With r2SCAN+rVV10, harmonic, at constant volume, we obtain for TcGa2Sn intermetallic (#14) a molar heat capacity at constant volume at 298 K (harmonic, r²SCAN) of 94.0 J/(mol K).
With PBEsol+DMFT, we obtain for PdNi4Zn5 intermetallic (#123) a γ of 11.40 mJ/(mol K²).
Calculations on CaRu2Zn2B (P4/mmm) with r²SCAN yield a distance to the convex hull of 26 meV atom⁻¹, an E_coh of 4.24 eV per atom, an electronic density of states at the Fermi level N(EF) of 0.63 per eV per atom, an unenhanced Sommerfeld coefficient γ of 9.00 mJ/(mol K²) and a density ρ of 6.73 g cm⁻³.
Calculations on MgBe2Te3 (Cc) with r²SCAN yield a lowest ω_opt(Γ) (< 0 if imaginary) of 58.59 1/cm, an isotropically averaged linear thermal expansion coefficient (TEC) at 300 K of 7.617 ppm/°C, a macroscopic Grüneisen parameter at 300 K of 0.832, an isobaric heat capacity at 300 K of 132.00 J/(mol K) and a 298.15 K entropy of 181.02 J/(mol K).
With r²SCAN, we obtain for manganese gallium boride (MnGaB) (#65) a constant-volume heat capacity at 50 K of 11.4 J/(mol K), a constant-volume heat capacity at 100 K of 30.0 J/(mol K), a constant-volume heat capacity at 200 K of 49.8 J/(mol K), a constant-volume heat capacity at 298 K of 59.7 J/(mol K), a constant-volume heat capacity at 600 K of 69.9 J/(mol K) and a constant-volume heat capacity at 1000 K of 72.9 J/(mol K).
Calculations on TaRhCuGa (F-43m) with PBEsol+DMFT (remark: doubtful: the average over energy may be far from the value at the Fermi level itself, and can even change the other way) yield a γ of 1.796 mJ/(mol K²).
As measured, CaFe2O4 (Pnma) has a heat capacity of 153.6 J/(mol K) (298 K). Calculations on harmunite (calcium ferrite) (CaFe2O4) with hybrid HSE06, quasi-harmonic to first order, at constant pressure, with the electrons' part, if any yield a specific heat at constant pressure at 300 K calculated with HSE06 of 141.4 J/(mol K).
With PBEsol+DMFT, we obtain for VW intermetallic (#65) a γ of 5.332 mJ/(mol K²).
Measurements on Zn2SiO4 (willemite, R-3) find a heat capacity of 123.3 J/(mol K) (298 K). With r²SCAN, we obtain for Zn2SiO4 (I-42d) a constant-volume heat capacity at 50 K of 18.9 J/(mol K), a constant-volume heat capacity at 100 K of 51.1 J/(mol K), a constant-volume heat capacity at 200 K of 95.9 J/(mol K), a constant-volume heat capacity at 298 K of 122.5 J/(mol K), a constant-volume heat capacity at 600 K of 156.1 J/(mol K) and a constant-volume heat capacity at 1000 K of 167.3 J/(mol K).
Calculations on Heusler InCu2Dy with r²SCAN yield a distance to the convex hull of 30 meV atom⁻¹, an electronic density of states at the Fermi level N(EF) of 0.32 per eV per atom, an unenhanced Sommerfeld coefficient γ of 3.04 mJ/(mol K²) and a density ρ of 9.47 g cm⁻³.
Calculations on barium iridium platinum germanide (Ba2IrPt3Ge4) (#115) with r²SCAN yield a distance to the convex hull of 71 meV atom⁻¹, an E_coh of 5.12 eV per atom, an electronic density of states at the Fermi level N(EF) of 0.50 per eV per atom, an unenhanced Sommerfeld coefficient γ of 11.8 mJ/(mol K²), a density ρ of 10.79 g cm⁻³ and a ΔEf with SOC of -0.724 eV per atom.
With r²SCAN, we obtain for V2W2Mo3 intermetallic (#12) a distance to the convex hull of 12 meV atom⁻¹, an E_coh of 6.13 eV per atom, an electronic density of states at the Fermi level N(EF) of 0.49 per eV per atom, an unenhanced Sommerfeld coefficient γ of 8.05 mJ/(mol K²), a density ρ of 11.97 g cm⁻³ and a ΔEf with SOC of -0.094 eV per atom.
With r²SCAN, we obtain for Sc3Ti intermetallic (#194) a distance to the convex hull of 80 meV atom⁻¹, an E_coh of 4.11 eV per atom, an electronic density of states at the Fermi level N(EF) of 1.19 per eV per atom, an unenhanced Sommerfeld coefficient γ of 11.24 mJ/(mol K²) and a density ρ of 3.31 g cm⁻³.
With PET-OMAD-S (machine-learned potential), we obtain for calcium cadmium fluoride (CaCd3F8) (#221) an isotropically averaged linear thermal expansion coefficient (TEC) at 300 K of 18.09 ppm/°C, a macroscopic Grüneisen parameter at 300 K of 1.949, an isobaric heat capacity at 300 K of 277.3 J/(mol K) and a 298.15 K entropy of 325.8 J/(mol K).
With r²SCAN, we obtain for RhCuSn4 intermetallic (#141) a distance to the convex hull of 33 meV atom⁻¹, an E_coh of 3.90 eV per atom, an electronic density of states at the Fermi level N(EF) of 0.33 per eV per atom, an unenhanced Sommerfeld coefficient γ of 4.68 mJ/(mol K²), a density ρ of 8.24 g cm⁻³ and a ΔEf with SOC of -0.166 eV per atom.
With r²SCAN, we obtain for AgInSn3 intermetallic (#12) a distance to the convex hull of 169 meV atom⁻¹, an E_coh of 2.87 eV per atom, an electronic density of states at the Fermi level N(EF) of 0.42 per eV per atom, an unenhanced Sommerfeld coefficient γ of 4.95 mJ/(mol K²), a density ρ of 7.33 g cm⁻³ and a ΔEf with SOC of 0.148 eV per atom.
With r²SCAN, we obtain for Pd5Pt intermetallic (#12) a distance to the convex hull of 2 meV atom⁻¹, an E_coh of 4.38 eV per atom, an electronic density of states at the Fermi level N(EF) of 1.39 per eV per atom, an unenhanced Sommerfeld coefficient γ of 19.56 mJ/(mol K²), a density ρ of 13.4 g cm⁻³ and a ΔEf with SOC of -0.020 eV per atom.
With r²SCAN, we obtain for hafnium nickel arsenide (HfNiAs) (#187) a distance to the convex hull of 27 meV atom⁻¹, an E_coh of 5.47 eV per atom, an electronic density of states at the Fermi level N(EF) of 0.59 per eV per atom, an unenhanced Sommerfeld coefficient γ of 4.14 mJ/(mol K²), a density ρ of 11.09 g cm⁻³ and a ΔEf with SOC of -0.837 eV per atom.
With r²SCAN, we obtain for CuNbSe2 (P21/m) a distance to the convex hull of 64 meV atom⁻¹, an E_coh of 4.55 eV per atom, an electronic density of states at the Fermi level N(EF) of 0.30 per eV per atom, an unenhanced Sommerfeld coefficient γ of 2.80 mJ/(mol K²) and a density ρ of 6.90 g cm⁻³.
Calculations on Sr2PtAuGa4 intermetallic (#38) with r²SCAN yield a distance to the convex hull of 57 meV atom⁻¹, an E_coh of 3.70 eV per atom, an electronic density of states at the Fermi level N(EF) of 0.39 per eV per atom, an unenhanced Sommerfeld coefficient γ of 7.44 mJ/(mol K²), a density ρ of 7.97 g cm⁻³ and a ΔEf with SOC of -0.695 eV per atom.
With PBEsol+DMFT, we obtain for cesium cobalt sulfide (CsCo2S2) (#139) a γ of 23.410 mJ/(mol K²).
Calculations on MoTeSeF (#10) (SL with (m, n) = (1, 1)) with PBEsol+DMFT (remark: doubtful: the cells may differ in a second way, such as a distortion that only some of them made, so their differences needn't come from the stated change) yield a γ of 3.952 mJ/(mol K²).
Calculations on Co5In2Ni intermetallic (#8) with PBEsol+DMFT yield a γ of 142.32 mJ/(mol K²).
With r²SCAN, we obtain for TiFeCuGa intermetallic (#216) a distance to the convex hull of 64 meV atom⁻¹, an E_coh of 4.25 eV per atom, an electronic density of states at the Fermi level N(EF) of 0.57 per eV per atom, an unenhanced Sommerfeld coefficient γ of 5.36 mJ/(mol K²) and a density ρ of 7.50 g cm⁻³.